Simulation summary

We ran r2SCAN on TiCo3Be2 (P-3m1) and found that its unit-cell volume is 59.76 Å³ and its number of formula units Z is 1.

When TiWSi4 (Amm2) is calculated with vdW-DF-cx, the unit-cell volume is 169.3 Å³ and the number of atoms in the cell is 12.

When AlGa3N3P (Cm) is calculated with r2SCAN+D3(BJ)-ATM, the unit-cell volume (Z = 2) is 209.2 Å³.

When wurtzite gallium nitride (P63mc) is calculated with PBEsol, the unit-cell volume is 46.06 Å³, the number of atoms in the cell is 4 and the volume per atom is 11.51 Å³.

When Sr2IrAgC (P4/mmm) is calculated with MACE-MPA-0 (machine-learned potential), the unit-cell volume (Z = 1) is 121.1 Å³.

We ran r2SCAN+rVV10 on CaZrV2O8 (C2/c) and found that its unit-cell volume (Z = 8) is 1214 Å³ and its volume per atom is 12.65 Å³.

We ran PBEsol on Mo2CSi (P-6m2) and found that its unit-cell volume is 49.13 Å³ and its number of atoms in the cell is 4.

We ran PBE on SRO (Imma) and found that its unit-cell volume is 248.2 Å³, its number of formula units Z is 4 and its volume per atom is 12.41 Å³.

When MgAg2SiS4 (P-42m) is calculated with LDA, the unit-cell volume (8 atoms) is 162.8 Å³ and the volume per atom is 20.35 Å³.

When Cs2HgSn3S8 (P212121) is calculated with vdW-DF2, the unit-cell volume is 1900 Å³ and the number of formula units Z is 4.

We ran PBEsol+D3 on AlN (P63/mmc) and found that its unit-cell volume is 33.79 Å³, its number of atoms in the cell is 4 and its volume per atom is 8.448 Å³.

When Ag2ZnSiSTe3 (Cm) is calculated with revPBE0, the unit-cell volume is 450.4 Å³ and the number of formula units Z is 2.

When Cs2MgBr2Cl2 (I4/mmm) is calculated with r2SCAN, the unit-cell volume is 491.4 Å³ and the number of atoms in the cell is 14.

When KCuZnTe2 (Cm) is calculated with r2SCAN+rVV10, the unit-cell volume (10 atoms) is 266.0 Å³ and the volume per atom is 26.60 Å³.

When GaAl2As2Sb (P3m1) is calculated with sX-LDA, the unit-cell volume (Z = 1) is 143.4 Å³.

We ran PET-OMAD-S (machine-learned potential) on Ta6NbWC4N4 (Fmm2) and found that its unit-cell volume (Z = 4) is 693.7 Å³ and its volume per atom is 10.84 Å³.

We ran r2SCAN+rVV10 on K2CuTaSe4 (Fddd) and found that its unit-cell volume (Z = 8) is 1822 Å³.

We ran PET-OMat-S (machine-learned potential) on TaNbCN (R3m) and found that its unit-cell volume (hexagonal axes, Z = 3) is 134.8 Å³.

We ran MACE-MPA-0 (machine-learned potential) on D019 Fe3Ge and found that its unit-cell volume (Z = 2) is 96.68 Å³ and its volume per atom is 12.08 Å³.

We ran r2SCAN on Ti3Hg4B4 (P-3m1) and found that its unit-cell volume is 155.1 Å³, its number of formula units Z is 1 and its volume per atom is 14.10 Å³.

When HfNb3O6 (R-3) is calculated with r2SCAN, the unit-cell volume (hexagonal axes) is 837.5 Å³ and the number of formula units Z is 6.

We ran MS-B86bl on Hf2ZrW3N6 (P-62m) and found that its unit-cell volume (12 atoms) is 132.2 Å³.

When MgCd4Hg3S8 (P3m1) is calculated with PET-MAD-S 1.6+D3(BJ) (machine-learned potential), the unit-cell volume (16 atoms) is 399.0 Å³ and the volume per atom is 24.93 Å³.

We ran MEAM (force field) on TiAl2N3 (Pmmn) and found that its unit-cell volume (Z = 2) is 108.8 Å³ and its volume per atom is 9.065 Å³.

We ran r2SCAN on Y2CrAuC (P4/mmm) and found that its unit-cell volume is 96.50 Å³ and its number of atoms in the cell is 5.

We ran r2SCAN on ScMg2Zr2 (I4/mmm) and found that its unit-cell volume (10 atoms) is 232.8 Å³.

We ran r2SCAN on Cs2Na3InO4 (P21/c) and found that its unit-cell volume (40 atoms) is 749.6 Å³.

When ZrFe2SiC (Cmcm) is calculated with r2SCAN, the unit-cell volume is 250.6 Å³ and the number of formula units Z is 4.

When V2MoAl (Immm) is calculated with PBEsol, the unit-cell volume is 111.2 Å³ and the number of formula units Z is 2.

We ran PBEsol on RuCoNi (Cm) and found that its unit-cell volume is 137.5 Å³ and its number of atoms in the cell is 12.

When LiZnAuSn (F-43m) is calculated with LDA, the unit-cell volume is 265.4 Å³, the number of atoms in the cell is 16 and the volume per atom is 16.59 Å³.

When ZrTi2O6 (P1) is calculated with HSE06, the unit-cell volume (36 atoms) is 389.5 Å³ and the volume per atom is 10.82 Å³.